## hexagonal BaPd2 (P6/mmm)
MS-B86bl results
conventional cell volume: 78.65 Å³
number of formula units Z: 1

## ZnWO4 (I41/a)
GGA-PBEsol results
volume of the unit cell (Z = 4): 262.2 Å³

## CuPt-type Ga2AsSb
GGA-PBE results
unit cell volume (hexagonal axes): 323.1 Å³
number of formula units Z: 3

## Sc3Pd2Zn3Ga (P-6)
GGA-PBEsol results
cell volume V: 151.0 Å³
number of atoms in the cell: 9

## InAl4N2As3 (R3m)
r²SCAN results
unit cell volume (hexagonal axes): 555.9 Å³
number of formula units Z: 3

## rhombohedral AgCo4MnTe7Se (R3m)
MACE-MPA-0 (machine-learned potential) results
unit-cell volume (hexagonal axes, Z = 3): 952.4 Å³

## tetragonal Lu7Y2Pd5Cu2 (P4mm)
r²SCAN results
volume of the unit cell: 344.3 Å³
number of formula units Z: 1

## C9H12O5 (P21)
r2SCAN+rVV10 results
cell volume (52 atoms): 437.8 Å³

## MnFe2Al3 (Pmmm)
r²SCAN results
volume of the unit cell (Z = 1): 78.90 Å³

## AlB2-type LuB2
PET-OMAD-S (machine-learned potential) results
conventional cell volume (Z = 1): 32.77 Å³

## orthorhombic Cd2Mg3S3Se2 (Imm2)
PET-MAD-S 1.6+D3(BJ) (machine-learned potential) results
unit cell volume: 492.9 Å³
number of formula units Z: 2

## orthorhombic Sr5Se4Te (Immm)
PET-OMat-S+D3(BJ) (machine-learned potential) results
unit-cell volume (20 atoms): 626.7 Å³
volume per atom: 31.34 Å³

## CaCu2S2 (P-3m1)
r²SCAN results
volume of the unit cell: 85.45 Å³
number of atoms in the cell: 5

## tetragonal LuPd5Al2 (I4/mmm)
r²SCAN results
unit-cell volume (16 atoms): 247.1 Å³

## tetragonal Ba2CoNaN (P4/mmm)
SevenNet-0 (machine-learned potential) results
cell volume: 131.3 Å³
number of formula units Z: 1

## Mo2BC (Cmcm)
r²SCAN results
conventional cell volume: 165.3 Å³
number of atoms in the cell: 16

## rhombohedral CsPt2Se3 (R-3m)
GGA-PBE results
conventional cell volume (hexagonal axes, 36 atoms): 1081 Å³

## monoclinic CsLiSnBr4Cl2 (C2)
r²SCAN results
unit cell volume (Z = 2): 647.5 Å³
volume per atom: 35.97 Å³

## orthorhombic W2GeSiO8 (Cmmm)
GGA-PBEsol results
cell volume: 236.9 Å³
number of formula units Z: 2

## monoclinic AgHg2InSe4 (Cm)
r²SCAN results
cell volume: 460.5 Å³
number of atoms in the cell: 16
volume per atom: 28.78 Å³

## Ba11Sr3 (Immm)
r²SCAN results
unit-cell volume (28 atoms): 1826 Å³

## SnGe3S4 (Cmmm)
GGA-PBE results
cell volume: 339.5 Å³
number of formula units Z: 2

## Hf2InN (P63/mmc)
r²SCAN results
volume of the conventional unit cell (Z = 2): 133.6 Å³

## trigonal Ti2PtS4Se2 (P3m1)
r2SCAN+D3(BJ) results
unit cell volume (Z = 1): 181.1 Å³

## monoclinic Ga2Sc2Se3Te3 (P2/m)
LDA results
volume of the conventional unit cell: 250.3 Å³
number of formula units Z: 1

## trigonal Li2TeF6 (P312)
GGA-PBEsol results
cell volume V (9 atoms): 108.6 Å³

## BeV2O4 (I41/a)
r2SCAN+U results
unit cell volume (28 atoms): 253.7 Å³
volume per atom: 9.060 Å³

## trigonal Bi2Al5Se8Br5 (P3m1)
r2SCAN+rVV10 results
unit cell volume (Z = 1): 562.2 Å³

## cubic BaZrS3 (Pm-3m)
LDA results
volume of the unit cell: 120.5 Å³
number of formula units Z: 1
volume per atom: 24.09 Å³

## LiCdAs (P63mc)
GGA-PBEsol results
conventional cell volume: 119.1 Å³
number of atoms in the cell: 6

## tetragonal Zr2AgIn (P4/mmm)
r²SCAN results
unit cell volume (4 atoms): 83.28 Å³
volume per atom: 20.82 Å³

## K2TaNbO6 (Pm)
GGA-PBEsol results
unit cell volume (10 atoms): 127.3 Å³